* orthorhombic K₂Fe₂Cl₇ (Imma): r2SCAN+U+rVV10 conventional cell volume 1118 Å³, number of formula units Z 4, volume per atom 25.42 Å³